Simulation summary

- Y3GeSe2 [P-3m1]: DFT-r2SCAN energy above hull 54 meV/atom, cohesive energy 5.31 eV/atom, states at Fermi level 0.28 per eV per atom, unenhanced Sommerfeld coefficient 3.96 mJ/(mol K²), density 5.56 g/cm³
- D022 VPd3: PBEsol+DMFT electronic heat capacity coefficient γ 15.712 mJ/(mol K²)
- Ni3Cu [Pm-3m]: DFT-r2SCAN vibrational entropy (50 K) 4.8 J/(mol K), vibrational entropy (100 K) 27.2 J/(mol K), vibrational entropy (200 K) 75.2 J/(mol K), vibrational entropy (298 K) 110.0 J/(mol K), vibrational entropy (600 K) 176.8 J/(mol K), vibrational entropy (1000 K) 227.2 J/(mol K)
- ordered Si0.5Ge0.25Sn0.25 [P-4m2, no. 115]: PET-OMAD-S (machine-learned potential) entropy at 298.15 K 29.25 J/(mol K)
- VNi14Sn [P4/mmm, no. 123]: DFT-r2SCAN energy above hull 51 meV/atom, cohesive energy 4.61 eV/atom, states at Fermi level 1.14 per eV per atom, unenhanced Sommerfeld coefficient 43.0 mJ/(mol K²), density 9.22 g/cm³, formation energy with spin-orbit coupling -0.038 eV/atom
- MnSnF6 [R-3, no. 148]: r²SCAN+U isochoric heat capacity (50 K) 39.2 J/(mol K), isochoric heat capacity (100 K) 89.6 J/(mol K), isochoric heat capacity (200 K) 144.0 J/(mol K), isochoric heat capacity (298 K) 168.0 J/(mol K), isochoric heat capacity (600 K) 190.4 J/(mol K), isochoric heat capacity (1000 K) 196.0 J/(mol K)
- a-Si24Se50Te26: r²SCAN+rVV10 (remark: a learned potential made the glass) vibrational entropy at 300 K 4.75 k_B per atom, zero-point energy 33.2 meV/atom
- TiMoRu6 [P4/mmm]: DFT-PBEsol lowest optical phonon at the zone centre (negative if imaginary) 126.8 cm⁻¹, mean linear thermal expansion coefficient at 300 K 8.111 10⁻⁶/K, mean Grüneisen parameter at 300 K 2.469, heat capacity at constant pressure at 300 K 199.04 J/(mol K), entropy at 298.15 K 265.44 J/(mol K)
- SrAg4In2Al [R-3m]: DFT-r2SCAN energy above hull 122 meV/atom, cohesive energy 2.86 eV/atom, states at Fermi level 0.32 per eV per atom, unenhanced Sommerfeld coefficient 6.00 mJ/(mol K²), density 7.21 g/cm³
- LiAl(CN2)2 [Pbcn, no. 60]: DFT-r2SCAN isochoric heat capacity (50 K) 8.0 J/(mol K), isochoric heat capacity (100 K) 37.6 J/(mol K), isochoric heat capacity (200 K) 93.6 J/(mol K), isochoric heat capacity (298 K) 124.0 J/(mol K), isochoric heat capacity (600 K) 162.4 J/(mol K), isochoric heat capacity (1000 K) 180.8 J/(mol K)
- Ti2NbCo3 [Imma, no. 74]: DFT-r2SCAN energy above hull 10 meV/atom, cohesive energy 5.30 eV/atom, states at Fermi level 0.55 per eV per atom, unenhanced Sommerfeld coefficient 7.74 mJ/(mol K²), density 7.34 g/cm³
- Y3InAg2 [P-3m1, no. 164]: PET-OMAD-S (machine-learned potential) mean linear thermal expansion coefficient at 300 K 15.99 10⁻⁶/K, mean Grüneisen parameter at 300 K 1.869, heat capacity at constant pressure at 300 K 150.42 J/(mol K), entropy at 298.15 K 276.66 J/(mol K)
- Cu6AgGa [P-6m2, no. 187]: DFT-r2SCAN energy above hull 51 meV/atom, cohesive energy 3.64 eV/atom, states at Fermi level 0.24 per eV per atom, unenhanced Sommerfeld coefficient 4.56 mJ/(mol K²), density 9.24 g/cm³
- La8CoIrPt2 [P2/m, no. 10]: DFT-r2SCAN energy above hull 79 meV/atom, cohesive energy 5.13 eV/atom, states at Fermi level 0.70 per eV per atom, unenhanced Sommerfeld coefficient 19.7 mJ/(mol K²), density 7.46 g/cm³, formation energy with spin-orbit coupling -0.563 eV/atom
- La3Y2 [P-3m1, no. 164]: DFT-r2SCAN energy above hull 21 meV/atom, cohesive energy 3.99 eV/atom, states at Fermi level 1.09 per eV per atom, unenhanced Sommerfeld coefficient 12.85 mJ/(mol K²), density 5.50 g/cm³
- Ca3As4 [Fdd2, no. 43]: r²SCAN+rVV10 isochoric heat capacity (50 K) 54.6 J/(mol K), isochoric heat capacity (100 K) 117.6 J/(mol K), isochoric heat capacity (200 K) 156.8 J/(mol K), isochoric heat capacity (298 K) 165.9 J/(mol K), isochoric heat capacity (600 K) 172.2 J/(mol K), isochoric heat capacity (1000 K) 173.6 J/(mol K)